Formula	Symmetry	System	Method	Remark	Result
As2TeI	R-3m	-	r2SCAN+rVV10	-	theoretical band gap with SOC 0.00 eV
La3IrPt intermetallic	C2/m	(100) surface, 14.2 Å slab	r2SCAN	-	workfunction 2.63 eV
YZn17Al	R3m	-	r2SCAN	-	Im ε_inter at ħω = 3 eV 16; Im ε_inter at ħω = 5 eV 3.6
LaWO4F	C2/m	-	r2SCAN	-	m*_h (11° off [101]) 13 mₑ; m*_h (9° off [10−1]) 19 mₑ
HgCd2S3 (mercury cadmium sulfide)	Cmc21	S on the Hg site	r2SCAN+rVV10 with HSE06 band edges	further charges may be stable	zero-phonon line (ZPL) for electron capture at q = +1 0.96 eV; structural relaxation energy after a defect of charge +1 captures an electron 0.48 eV; mean energy of the phonons coupled to electron capture by a center of charge +1 21 meV; classical energy barrier to non-radiative electron capture by the defect in charge state +1 0.12 eV; E_em (radiative e⁻ capture, initial charge +1) 0.48 eV; PL FWHM (300 K, electron capture, initial charge +1) 0.38 eV
KCrF3 (potassium chromium fluoride)	C2/m	-	r2SCAN+U	-	root-mean-square displacement of fluorine atoms along a at 298 K 0.151 Å; b-axis RMS displacement of F at 298 K 0.158 Å; r.m.s. amplitude of thermal vibration of F along the c-axis at T = 298 K 0.151 Å
N2O3	P212121	-	r2SCAN+rVV10	without LO-TO splitting	maximum zone-center phonon frequency (no LO-TO splitting) 1951 1/cm
Hf2N2S	Immm	-	r2SCAN+SOC	-	magnitude of the valence-band spin splitting 0.00 meV; valence-band spin-splitting constant 0.00 eV Å; conduction-electron spin splitting 0.00 meV; CB spin-splitting coefficient α 0.00 eV Å
Cs2CaTa6Cl18 (cesium calcium tantalum chloride)	R-3	-	r2SCAN	-	total (electronic + ionic) dielectric constant 6.6
ordered Sr0.5Ca0.5S	P4/mmm	-	r2SCAN+rVV10	-	V_zz(Sr) 0.048 ×10²¹ V/m²; asymmetry parameter of the electric field gradient at Sr 0.00; size of the Sr NMR quadrupolar coupling C_Q 0.355 MHz; maximum strontium nuclear quadrupole resonance (NQR) frequency 0.059 MHz; V_zz(Ca) -0.062 ×10²¹ V/m²; asymmetry parameter of the electric field gradient at Ca 0.00
HgCd4Se5	I-4	-	r2SCAN	-	volume per atom 29.0 A^3/atom
NbNiGa intermetallic	F-43m	at a temperature of 300 K	r2SCAN	-	cutoff frequency for 50% of the phonon heat transport 115 1/cm; cutoff frequency for 90% of the phonon heat transport 205 1/cm
Cu2MnGe	P4/mmm	-	r2SCAN	-	color coordinate L* 81; CIE a* -1; b* coordinate in CIELAB colour space 6; metric chroma C*_ab 6
ZrTiN2	P-6	-	HSE06	-	average DOS within approximately ±0.4 eV of the Fermi level 0.449 states/eV per atom
CsNi2F6 (cesium nickel fluoride)	Fd-3m	-	r2SCAN+U	-	asymmetry parameter of the electric field gradient at F 0.26
Cs3BiTe3 (cesium bismuth telluride)	P213	(310) surface	r2SCAN+rVV10	perhaps lowered by a distortion	surface energy σ 0.26 J m-2
CaAu3Ga intermetallic	Pa-3	dilute Sn impurity	r2SCAN	it replaces Ga	dissolution enthalpy under solute-saturated conditions 0.12 eV; misfit volume ΔV 4.4 Å³ per solute atom
Ca2Cu3Zn4 intermetallic	Fmmm	-	r2SCAN	-	unscreened Drude ħω_p 5.29 eV; minimum Drude plasma frequency over polarization directions 5.10 eV; lowest bulk plasmon energy 11.57 eV; −ε_1/ε_2 at 633 nm 0.83; α_s (opaque sample) 25 %; daylight transmittance of a 10 nm film 25 %
Mg2MnPd6 intermetallic	P42/mnm	(001) surface	r2SCAN	-	workfunction 4.34 eV
CoP4O12	P21	-	r2SCAN+U shifted to the HSE06 gap	-	theoretical optical absorption onset relative to E_g 0.00 eV; direct absorption onset at α = 10 μm⁻¹ 1.41 eV; direct absorption coefficient at 589 nm 3.2 per μm; theoretical maximum power conversion efficiency of a 0.5 μm thick solar cell from direct absorption 33.0 %
SnO2 (100) on AuI (001)	-	-	r2SCAN+rVV10 with HSE06 band edges	-	band offset VBM(SnO2) − VBM(AuI) -3.52 eV; band offset CBM(SnO2) − CBM(AuI) -2.77 eV
HoB4 (holmium boride)	P4/mbm	p-type carriers	r2SCAN+SOC	The undoped crystal's own electrons and holes change the coefficient by 10 μV/K or more up to 10²¹ per cm³ at 300 K, up to 10²¹ at 600 K and up to 10²¹ at 900 K, and the second set's often at heavier doping and lower temperature too. Those values hang on the overlap, and on giving electrons and holes the same relaxation time. r2SCAN can close a real gap	Seebeck coefficient S at T = 300 K and doping concentration 1e+18 cm⁻³ 2 μV/K; Seebeck coefficient S at T = 300 K and doping concentration 1e+19 cm⁻³ 2 μV/K; Seebeck coefficient S at T = 300 K and doping concentration 1e+20 cm⁻³ 2 μV/K; Seebeck coefficient S at T = 300 K and doping concentration 1e+21 cm⁻³ 2 μV/K
Sc5GaN6 (scandium gallium nitride)	C2/m	+3% isotropic strain within the (001) plane	HSE06	doubtful: two programs disagree under PBEsol	elastic strain energy 29.87 meV per atom
InAl2F9 (indium aluminum fluoride)	P321	-	r2SCAN	-	wavenumber ν̃ of the most intense IR line 615 1/cm; infrared intensity I_IR of the strongest IR-active phonon 1413 km/mol; sum of IR intensities 3999 km/mol; maximum polar LO phonon wavenumber 759 1/cm
Na3BP2	P21/c	Si substituting for B	HSE06	-	(+1/0) donor level above the valence band 0.97 eV; (+1/0) donor level below the conduction band 1.64 eV; (0/-1) acceptor level above the valence band 1.47 eV; (0/-1) acceptor level below the conduction band 1.14 eV
vacancy-ordered double perovskite Rb2PtI6	-	n-type carriers	HSE06+SOC	-	Seebeck coefficient S at T = 600 K and doping concentration 1e+18 cm⁻³ -540 μV/K; Seebeck coefficient S at T = 600 K and doping concentration 1e+19 cm⁻³ -343 μV/K; Seebeck coefficient S at T = 600 K and doping concentration 1e+20 cm⁻³ -161 μV/K; Seebeck coefficient S at T = 600 K and doping concentration 1e+21 cm⁻³ -42 μV/K
Bi3AlO6 (bismuth aluminum oxide)	Cmc21	n-type carriers	HSE06+SOC	-	Seebeck coefficient S at T = 900 K and doping concentration 1e+18 cm⁻³ -720 μV/K; Seebeck coefficient S at T = 900 K and doping concentration 1e+19 cm⁻³ -522 μV/K; Seebeck coefficient S at T = 900 K and doping concentration 1e+20 cm⁻³ -324 μV/K; Seebeck coefficient S at T = 900 K and doping concentration 1e+21 cm⁻³ -133 μV/K
WOF3	C2/m	-	r2SCAN+U+rVV10	-	convex hull distance ΔE_hull 0.0 meV per atom; calculated density 6.90 g cm⁻³
TlAuO2 (thallium gold oxide)	Imma	-	r2SCAN	-	magnetization M 0.00 μ_B/atom
orthorhombic ZnSiN2	Pna21	-	DD-RSH-CAM with spin-orbit coupling	-	theoretical bandgap energy 5.61 eV
Ni2InAuSn2	P-4m2	-	HSE06	-	theoretical bandgap energy 0.00 eV
AgRh3As2Se6	P1	-	r2SCAN+rVV10	-	formation enthalpy -0.46 eV per atom